Within r2SCAN+U, Na2Ni(AsO4)(CO3) (space group P21/m) is found to have an average electron effective mass of 5.20 m0.

The 193Ir Mössbauer spectrum of BaIrBi3 (space group Pmn21) was studied in r2SCAN+rVV10, where its Ir Mössbauer shift δ (w.r.t. Ir metal) equals -0.67 mm/s.

YPd2B2C (space group I4/mmm) was studied in PET-OMat-S (machine-learned potential), where its formation enthalpy equals -0.53 eV/atom.

Within r2SCAN+rVV10, monoclinic Li2O3Te (space group No. 15) is found to have a phonon free energy F_ph(50 K) of 71 meV/atom, a phonon free energy F_ph(100 K) of 69 meV/atom, a phonon free energy F_ph(200 K) of 60 meV/atom, a phonon free energy F_ph(298 K) of 44 meV/atom, a phonon free energy F_ph(600 K) of -39 meV/atom and a phonon free energy F_ph(1000 K) of -205 meV/atom.

Within r2SCAN+rVV10, tetragonal Cl5K2P (space group No. 107) is found to have an ab-plane effective electron mass of 0.62 m0 and an electron effective mass along c of 0.92 m0.

Within r²SCAN, tetragonal In4NiSc5 (space group No. 123) is found to have an average volume per atom of 21.0 A^3/atom.

Hf2ZrCo3 (space group Cmmm) was studied in r²SCAN, where its Hf–Co nearest-neighbor distance equals 2.73 Å and its Zr–Co nearest-neighbor distance equals 2.76 Å.

hexagonal ordered GaTe0.25Se0.75 (space group No. 186) was studied in HSE06, where its calculated band gap equals 1.44 eV.

tetragonal CoNi9Rh2 (space group No. 123) was studied in r²SCAN, where its average QTAIM charge of Co equals 0.23 e, its average QTAIM charge of Ni equals 0.05 e and its average QTAIM charge of Rh equals -0.33 e.

Within r²SCAN, hexagonal Mn4MoRu3 (space group No. 187) is found to have a shear elastic modulus of 60 GPa and a Young's modulus E of 160 GPa.

monoclinic K3Te6U2Y (space group No. 12) was studied in r2SCAN+rVV10, where its ΔE_hull equals 2 meV/atom, its E_coh equals 4.23 eV/atom, its density equals 5.50 g/cm^3 and its spin-orbit-corrected formation energy per atom equals -1.356 eV/atom.

monoclinic In3NbTi6 (space group No. 11) was studied in r²SCAN, where its ω_p equals 1.54 eV, its Fermi velocity v_F (rms) equals 1.69 ×10⁵ m/s, its ρλ equals 38.0 ×10⁻¹⁶ Ω m², its lowest plasma frequency ω_p equals 1.28 eV, its maximum Drude plasma frequency equals 1.71 eV and its ρ × λ (best axis) equals 32.2 ×10⁻¹⁶ Ω m².

L-Mg2NF(001) covered by monoclinic SrBi2O4(100) was studied in r2SCAN+rVV10, where its interface separation energy equals 0.505 J m-2, its minimum atom–atom distance between film and substrate equals 2.10 Å and its interface dipole barrier equals -0.667 eV.

Within r²SCAN, trigonal Ca3Ga3O14SbSi2 (space group No. 150) is found to have an ω_max of 1039 cm-1, a maximum ω_LO(Γ) of 1037 cm-1, an average phonon frequency ⟨ω⟩ of 412 cm-1, a Debye temperature Θ_D based on the mean phonon frequency ⟨ω⟩ of 790 K, a widest phononic band gap of 93 cm-1 and a zero-point energy of 76.6 meV/atom.

tetragonal Cs4PtS (space group No. 123) was studied in r²SCAN, where its ΔE_hull equals 19 meV/atom, its E_coh equals 2.56 eV/atom, its density equals 4.67 g/cm^3 and its spin-orbit-corrected formation energy per atom equals -0.637 eV/atom.

rhombohedral K3O8Tl3Zr (space group No. 166) was studied in r²SCAN, where its per-atom electron population of the occupied Zr(4d) states equals 1.7, its barycentre of the filled part of the Zr 4d band referenced to the valence band edge E_v equals -2.70 eV, its per-atom electron population of the occupied O(2p) states equals 5.0 and its barycentre of the filled part of the O 2p band referenced to the valence band edge E_v equals -1.62 eV.

Within r2SCAN+rVV10, rhombohedral PrAlO3(10-14) covered by ε-Cu15Si4(110) (remark: this method failed a lab check: work of separation) is found to have an interface separation energy of 1.14 J m-2.

Within r²SCAN, a dilute B-on-Ge substitution in orthorhombic Ge2W (space group No. 62) (remark: with a chemical potential of 0.0 eV for the replaced atom) is found to have a ΔH_sol (elemental solute reference) of 0.74 eV.

PdSnTe4 (space group P2/m) was studied in r2SCAN+rVV10, where its interband contribution to ε_2 at 3 eV equals 6.1 and its interband contribution to ε_2 at 5 eV equals 5.1.

orthorhombic GaO4V (space group No. 63) (carriers: holes) was studied in a model fitted to full electron-phonon transport (PBEsol, on bands fitted to HSE06's), where its maximum p-type power factor (direction-averaged, from a model fitted to full matrix elements) equals 4.1 μW/(cm K²).

Holes in AlF3 (space group Im-3) was studied in r2SCAN + SOC (remark: The holes are so heavy that they may hop rather than move in bands, which the calculation assumes), where its thermopower at 600 K for a doping level of 1e+18 cm⁻³ equals 878 μV K⁻¹, its thermopower at 600 K for a doping level of 1e+19 cm⁻³ equals 680 μV K⁻¹, its thermopower at 600 K for a doping level of 1e+20 cm⁻³ equals 482 μV K⁻¹ and its thermopower at 600 K for a doping level of 1e+21 cm⁻³ equals 283 μV K⁻¹.

monoclinic C3H3BrN2O3 (space group No. 11) was studied in HSE06+D3, where its average volume per atom equals 12.2 A^3/atom.

Within r2SCAN+rVV10, hexagonal AsCu3Fe3Sb2 (space group No. 174) (remark: not the ground state) is found to have an average volume per atom of 16.0 A^3/atom.

Within r²SCAN, the (111) face of orthorhombic NaO12Sr5Zn6 (space group No. 31) is found to have a surface energy σ of 1.03 J m-2.